DFT results

HgIrF6 (R-3)
functional: r2SCAN+rVV10
remark: other calculations of this phase find no net moment
net moment: 1.00 μB/formula unit

cesium sodium magnesium oxide (CsNaMgO₂) (C2/c, monoclinic)
functional: r2SCAN
net moment: 0.00 μB/formula unit

Tl4SiS4 (P-421c)
functional: PBE
net moment: 0.00 μB/formula unit

Cu2MnZrSe4 (Fmm2)
functional: r2SCAN
net moment: 0.00 μB/formula unit

CaPt4O5 (I4/m)
functional: r2SCAN+rVV10
net moment: 0.00 μB/formula unit

PrPdSn intermetallic (Pnma, orthorhombic)
functional: PBE
remark: 4f moments left out
net moment: 0.00 μB/formula unit

Ra2TiPoO6 (I4mm)
functional: r2SCANh
net moment: 0.00 μB/formula unit

rubidium magnesium manganese fluoride (Rb₂MgMnF₆) (P4/mmm, tetragonal)
functional: PBEsol+U
remark: not the ground state
net moment: 5.0 μB/formula unit

tungsten molybdenum manganese carbide (W₂Mo₉MnC₆) (Cm, monoclinic)
functional: r2SCAN
net moment: 0.00 μB/formula unit

CsCuCd2Te3 (Ama2)
functional: r2SCAN+rVV10
net moment: 0.00 μB/formula unit

BaRhSb (P-6m2)
functional: r2SCAN
net moment: 0.37 μB/formula unit

Ge1 Hf3 N1 (Cmcm, orthorhombic)
functional: r2SCAN+rVV10
net moment: 0.00 μB/formula unit

Ge1 La2 Ni4 P3 (P4mm, tetragonal)
functional: r2SCAN
net moment: 0.00 μB/formula unit

indium gallium antimonide (InGaSb₂) (I4̄2d, tetragonal)
functional: r2SCAN+rVV10
net moment: 0.00 μB/formula unit

Cu3HfO5 (C2/m)
functional: r2SCAN
net moment: 0.00 μB/formula unit

iron silicide (FeSi) (Fm3̄m, cubic)
functional: AM05
remark: not the ground state
net moment: 1.04 μB/formula unit